Simulation summary

compound  space group  functional  result
orthorhombic O6Rb2Si2Zn  C2221  r²SCAN  hole mass (along b) 4.3 m_e; hole mass (along c) 6.2 m_e; hole mass (along a) 8.1 m_e
triclinic C22H32MnN12O10  P-1  r²SCAN+rVV10  hole mass (along a) 18 m_e
monoclinic C6H4N3NaO3S  P21/c  r²SCAN+rVV10  hole mass (normal to the ab plane) 8.2 m_e; hole mass (along b) 23 m_e
tetragonal ClKMoO5P  P4/nmm  r²SCAN+U  hole mass (in the ab plane) 4.5 m_e
triclinic Ba8Fe8O21  P1  r²SCAN+U  hole mass (at 9° from a) 0.65 m_e; hole mass (at 13° from the normal to the ac plane) 3.1 m_e
orthorhombic Fr3O4Tc  Pmn21  r²SCAN+rVV10  hole mass (along a) 23 m_e; hole mass (along c) 33 m_e
triclinic C16H19NO  P-1  r²SCAN+rVV10  hole mass (at 17° from [110]) 17 m_e; hole mass (at 17° from [1−10]) 27 m_e
monoclinic O6PmSe2Tl  C2/c  r²SCAN  hole mass (along b) 1.6 m_e; hole mass (at 5° from a) 2.0 m_e; hole mass (at 5° from the normal to the ab plane) 14 m_e
monoclinic KEu(SO4)2·H2O  P21/c  r²SCAN  hole mass (at 2° from c) 12 m_e; hole mass (along b) 12 m_e; hole mass (at 2° from the normal to the bc plane) 48 m_e
monoclinic AcLa5N6  C2/m  r²SCAN  hole mass (along [10−1]) 0.46 m_e; hole mass (along b) 0.87 m_e; hole mass (along [101]) 0.87 m_e
monoclinic Gd2MgO6Ti  P21/c  r²SCAN  hole mass (at 2° from the normal to the ab plane) 2.1 m_e; hole mass (along b) 4.5 m_e; hole mass (at 2° from a) 5.2 m_e
C22H24O6S2  P-1  r²SCAN+rVV10  hole mass (at 12° from [110]) 2.1 m_e; hole mass (at 14° from c) 7.1 m_e; hole mass (at 16° from [1−10]) 19 m_e